DFT results

We ran r2SCAN on La6Al2GeS14 (space group P3, No. 143) and found that its ab-plane hole mass is 2.2 m_0 and its mh* (∥ c) is 0.42 m_0.
When KLiSeCl6 (space group P312) is calculated with r2SCAN+rVV10, the ab-plane hole mass is 19 m_0 and the mh* (∥ c) is 24 m_0.
We ran r2SCAN on RhP3O9 (space group P-1, No. 2) and found that its [011] hole mass is 1.7 m_0.
We ran r2SCAN+rVV10 on InGa2I3 (space group I4/mmm, No. 139) and found that its ab-plane hole mass is 0.21 m_0 and its mh* (∥ c) is 0.53 m_0.
When KSr2GaO4 (space group Cmcm, No. 63) is calculated with r2SCAN, the mh* (∥ a) is 2.2 m_0, the b-axis hole effective mass is 14 m_0 and the mh* (∥ c) is 41 m_0.
When AuGeAs (space group C2, No. 5) is calculated with r2SCAN, the hole effective mass mh* at 15° from [001] is 0.092 m_0, the b-axis hole effective mass is 0.37 m_0 and the hole effective mass at 15° from the normal to the bc plane is 2.1 m_0.
We ran r2SCAN+U on Sr2CrO3Cl (space group P4/nmm, No. 129) and found that its ab-plane hole mass is 2.5 m_0.
When C11H10Cl2N4OZn (space group Fdd2, No. 43) is calculated with r2SCAN+rVV10, the mh* (∥ a) is 4.4 m_0.
When AgMnAuO4 (space group Imma, No. 74) is calculated with r2SCAN+U, the b-axis hole effective mass is 0.71 m_0, the mh* (∥ c) is 3.4 m_0 and the mh* (∥ a) is 6.6 m_0.
When Ag5CrCl8 (space group Cmmm) is calculated with r2SCAN+U, the b-axis hole effective mass is 0.69 m_0, the mh* (∥ a) is 1.4 m_0 and the mh* (∥ c) is 1.7 m_0.
We ran r2SCAN+rVV10 on K4La3US8 (space group R-3m, No. 166) and found that its ab-plane hole mass is 2.2 m_0.
When PbBi2Nb2O9 (space group Cmc21) is calculated with r2SCAN, the mh* (∥ c) is 0.97 m_0 and the b-axis hole effective mass is 1.2 m_0.
When KTlMoCl6 (space group P-31c, No. 163) is calculated with r2SCAN+U+rVV10, the ab-plane hole mass is 2.6 m_0 and the mh* (∥ c) is 4.7 m_0.
When Li6Mn2O7 (space group P-1, No. 2) is calculated with r2SCAN+U, the hole effective mass at 13° from [1−1−1] is 2.8 m_0, the hole effective mass at 9° from [01−1] is 7.8 m_0 and the hole effective mass at 16° from [110] is 11 m_0.
When SrSbS2F (space group P4/nmm) is calculated with r2SCAN+rVV10, the ab-plane hole mass is 0.053 m_0 and the mh* (∥ c) is 3.4 m_0.
When CaNb2O6 (space group C2/m) is calculated with r2SCAN, the hole effective mass at 7° from the normal to the bc plane is 1.0 m_0, the hole effective mass mh* at 7° from [001] is 1.8 m_0 and the b-axis hole effective mass is 20 m_0.
We ran r2SCAN on Lu4Al2O9 (space group P2_1/c, No. 14) and found that its hole effective mass mh* at 19° from [100] is 6.3 m_0, its effective mass of holes at 19° to the ab-plane normal is 14 m_0 and its b-axis hole effective mass is 21 m_0.
When Na2CaZn2Se4 (space group C2/m) is calculated with r2SCAN+rVV10, the b-axis hole effective mass is 0.35 m_0, the hole effective mass mh* at 6° from [001] is 0.83 m_0 and the hole effective mass at 6° from the normal to the bc plane is 6.8 m_0.
When K4TlLa3S8 (space group R-3m) is calculated with r2SCAN+rVV10, the ab-plane hole mass is 1.8 m_0 and the mh* (∥ c) is 6.4 m_0.
We ran r2SCAN on BaO (space group P6_3/mmc, No. 194) and found that its ab-plane hole mass is 3.9 m_0 and its mh* (∥ c) is 5.3 m_0.
We ran r2SCAN+rVV10 on TlBaBr3 (space group Cmcm) and found that its mh* (∥ a) is 1.6 m_0, its mh* (∥ c) is 2.4 m_0 and its b-axis hole effective mass is 2.5 m_0.
When C10H5ClF2N2OS (space group P-1, No. 2) is calculated with r2SCAN+rVV10, the b-axis hole effective mass is 2.0 m_0.
When Cu2SiS3 (space group Cmc2_1, No. 36) is calculated with r2SCAN, the mh* (∥ a) is 0.63 m_0, the b-axis hole effective mass is 0.89 m_0 and the mh* (∥ c) is 1.2 m_0.
In the lab, ZnO (P63mc) shows a hole mass of 0.59 m_e (in the basal plane, polaron mass). In the lab, ZnO (wurtzite, P63mc) shows a hole mass of 0.59 m_e (along c, 300 K). We ran r2SCAN on ZnO (space group R3m) and found that its ab-plane hole mass is 1.7 m_0 and its mh* (∥ c) is 2.6 m_0.